We ran DFT-HSE06 on Ni5Pd4Pt in P4/mmm and found that its calculated band gap is 0.0 eV.
When a La-on-Sr substitution in As2OSr4 in I4/mmm (growth environment most conducive to this defect, lattice site 4c (0, 0.5, 0)) is calculated with r2SCAN+rVV10 with HSE06 band edges, the formation energy with Fermi level at valence band top (charge +1) is -1.37 eV and the formation energy with Fermi level at valence band top (charge 0) is 0.45 eV.
When CsK2SrCl5 in Immm is calculated with r2SCAN+rVV10, the energy above hull is 74 meV/atom, the cohesive energy is 3.69 eV/atom and the density is 2.51 g/cm³.
When Ca2Cu3Ga6 in P-62m is calculated with DFT-r2SCAN, the formation energy is -0.4 eV per atom.
We ran r2SCAN+rVV10 on a Gd2BiO2(101)/rhombohedral Ga2O3(01-12) junction and found that its shortest distance across is 1.89 Å and its interface dipole is -2.54 eV.
We ran SevenNet-0 (machine-learned potential) on Sr3Ga2O6 in I4/mmm and found that its lowest optical phonon at the zone centre (negative if imaginary) is 76.15 cm⁻¹.
We ran r2SCAN+rVV10 on C10H12N2O5S in P21 and found that its hole mass (along b) is 1.2 m_e and its hole mass (at 4° from a) is 25 m_e.
We ran r2SCAN+rVV10 on ordered Ba0.5Sr0.5As2 in Pm (temperature: 300 K) and found that its frequency below which heat is carried in 100 nm grains (50%) is 56 cm-1 and its frequency below which heat is carried in 100 nm grains (90%) is 109 cm-1.
We ran DFT-r2SCAN on migration of the Pd interstitial in alumina (Al2O3) in R-3c (corundum, 2+ charge state, unpaired electrons: 2) (remark: If the spin changes on the way, to 0 unpaired electrons, the barrier in r2SCAN could be as low as 2.42 eV; If the spin changes on the way, to 0 unpaired electrons, the barrier in HSE06 could be as low as 2.41 eV) and found that its migration barrier (in all three dimensions) is 2.98 eV.
When TiZn6 in R-3m is calculated with DFT-r2SCAN, the resistivity times mean free path along worst axis is 14.8 ×10⁻¹⁶ Ω m².
We ran DFT-r2SCAN on CaSc2SiN4 in Cmcm and found that its volume is 12 Å³ per atom.
When Cr3MoN in Pm-3m is calculated with DFT-r2SCAN, the bulk modulus is 177 GPa.